First-principles data

Compound; Space group; Theory; Result
YTaO4; No. 4; PET-OMat-S+D3(BJ) (machine-learned potential); cell volume (12 atoms) 142.5 Å³
Zn2InAl2; No. 139; MS-B86bl; "volume of the conventional unit cell (10 atoms) 185.1 Å³; volume per atom 18.51 Å³"
HfPtCuIn; P4222; PET-OMat-S (machine-learned potential); "volume of the unit cell (Z = 4) 287.9 Å³; volume per atom 17.99 Å³"
PdAuSn; No. 160; PET-OMat-S (machine-learned potential); unit-cell volume (hexagonal axes, 9 atoms) 191.0 Å³
Na2SbAsSe4; P-1; r²SCAN+rVV10; volume of the unit cell (16 atoms) 425.8 Å³
Cd2ScZn; No. 216; PET-OMat-S (machine-learned potential); unit cell volume (16 atoms) 316.6 Å³
NaSn5; No. 113; DFT (r2SCAN); "unit-cell volume 359.2 Å³; number of atoms in the cell 12"
BeCd2; No. 15; DFT (PBEsol); cell volume V (Z = 4) 201.6 Å³
LaAuZnP2; No. 156; hybrid DFT (HSE06); "unit cell volume 103.9 Å³; number of atoms in the cell 5; volume per atom 20.79 Å³"
ZnMn2CrO6; R3; DFT (r2SCAN); "conventional cell volume (hexagonal axes) 292.2 Å³; number of atoms in the cell 30"
Cu4HfS4; No. 111; HSE06+D3; "unit cell volume 165.7 Å³; number of atoms in the cell 9"
MnSi2; No. 64; DFT (r2SCAN); "unit cell volume 624.0 Å³; number of atoms in the cell 48; volume per atom 13.00 Å³"